PdBi (space group P63/mmc)
functional: r2SCAN meta-GGA
resistivity temperature coefficient α at 300 K: 0.34 % per K
volume resistivity at 77 K: 2.5 micro-ohm cm
ρ_wire (8 nm, 300 K, best of three axes): 23 micro-ohm cm
current-weighted electron mean free path at 300 K: 9.9 nm
Drude relaxation time at 300 K: 8.8 fs
electronic part of the thermal conductivity at 300 K derived from the electrical resistivity via the W–F law: 66 W/(m K)

Hf₂N (space group P-3m1)
functional: PBEsol + SOC
resistivity temperature coefficient α at 300 K: 0.39 % per K
volume resistivity at 77 K: 6.3 micro-ohm cm
ρ_wire (8 nm, 300 K, best of three axes): 47 micro-ohm cm
current-weighted electron mean free path at 300 K: 2.8 nm
Drude relaxation time at 300 K: 6.6 fs
electronic part of the thermal conductivity at 300 K derived from the electrical resistivity via the W–F law: 17 W/(m K)

YCuSb₂ (space group P4/nmm)
functional: PBEsol + SOC
resistivity temperature coefficient α at 300 K: 0.35 % per K
volume resistivity at 77 K: 3.4 micro-ohm cm
ρ_wire (8 nm, 300 K, best of three axes): 36 micro-ohm cm
current-weighted electron mean free path at 300 K: 11 nm
Drude relaxation time at 300 K: 11 fs
electronic part of the thermal conductivity at 300 K derived from the electrical resistivity via the W–F law: 40 W/(m K)

ScNi₄As₂ (space group P4₂/mnm)
functional: r2SCAN meta-GGA
resistivity temperature coefficient α at 300 K: 0.37 % per K
volume resistivity at 77 K: 5.4 micro-ohm cm
ρ_wire (8 nm, 300 K, best of three axes): 29 micro-ohm cm
current-weighted electron mean free path at 300 K: 5.3 nm
Drude relaxation time at 300 K: 16 fs
electronic part of the thermal conductivity at 300 K derived from the electrical resistivity via the W–F law: 20 W/(m K)

Sr₂AgIn₃ (space group Cm)
functional: r2SCAN meta-GGA
resistivity temperature coefficient α at 300 K: 0.34 % per K
volume resistivity at 77 K: 9.5 micro-ohm cm
ρ_wire (8 nm, 300 K, best of three axes): 50 micro-ohm cm
current-weighted electron mean free path at 300 K: 6.5 nm
Drude relaxation time at 300 K: 9.4 fs
electronic part of the thermal conductivity at 300 K derived from the electrical resistivity via the W–F law: 17 W/(m K)

Lu₄Ir₇Ge₆ (space group Im-3m)
functional: r2SCAN meta-GGA
resistivity temperature coefficient α at 300 K: 0.36 % per K
volume resistivity at 77 K: 6.2 micro-ohm cm
ρ_wire (8 nm, 300 K, best of three axes): 65 micro-ohm cm
current-weighted electron mean free path at 300 K: 7.9 nm
Drude relaxation time at 300 K: 17 fs
electronic part of the thermal conductivity at 300 K derived from the electrical resistivity via the W–F law: 19 W/(m K)

PrCo2B2 (space group I4/mmm)
functional: r2SCAN meta-GGA
resistivity temperature coefficient α at 300 K: 0.42 % per K
volume resistivity at 77 K: 2.2 micro-ohm cm
ρ_wire (8 nm, 300 K, best of three axes): 28 micro-ohm cm
current-weighted electron mean free path at 300 K: 8.3 nm
Drude relaxation time at 300 K: 16 fs
electronic part of the thermal conductivity at 300 K derived from the electrical resistivity via the W–F law: 40 W/(m K)

CaZrNi2As2 (space group P63/mmc)
functional: r2SCAN meta-GGA
resistivity temperature coefficient α at 300 K: 0.35 % per K
volume resistivity at 77 K: 6.6 micro-ohm cm
ρ_wire (8 nm, 300 K, best of three axes): 41 micro-ohm cm
current-weighted electron mean free path at 300 K: 6.4 nm
Drude relaxation time at 300 K: 12 fs
electronic part of the thermal conductivity at 300 K derived from the electrical resistivity via the W–F law: 20 W/(m K)